Simulation summary

1. ordered Cs0.5Na0.5Br (P4/mmm): r2SCAN+rVV10 cell volume V (4 atoms) 150.7 Å³
2. zinc-blende gallium phosphide: PBEsol cell volume V (8 atoms) 160.8 Å³
3. Zn2HgSn2Se5 (R3m): SevenNet-l3i5 (machine-learned potential) cell volume V (hexagonal axes) 897.7 Å³, number of formula units Z 3
4. Ag3FrS2 (P-3m1): r2SCAN cell volume V 194.9 Å³, number of atoms in the cell 6
5. Ga2ZnSiO6 (I4/m): LDA cell volume V (20 atoms) 198.0 Å³
6. GeTe (P3m1): LDA cell volume V (2 atoms) 55.20 Å³
7. YLuZn2P2O2 (P2/m): PBEsol cell volume V 251.9 Å³, number of formula units Z 2, volume per atom 15.75 Å³
8. SnSiO4 (Cmmm): PET-MAD-S 1.6 (machine-learned potential) cell volume V 118.5 Å³, number of formula units Z 2
9. AuTcSc2 (P4/mmm): r2SCAN cell volume V 71.68 Å³, number of formula units Z 1
10. BaPdI4O12 (P1): PBE cell volume V 326.9 Å³, number of formula units Z 1, volume per atom 18.16 Å³
11. Rh3W (I4/mmm): r2SCAN+rVV10 cell volume V (16 atoms) 223.9 Å³
12. Ti2SnN (R-3m): r2SCAN cell volume V (hexagonal axes) 176.1 Å³, number of atoms in the cell 12, volume per atom 14.67 Å³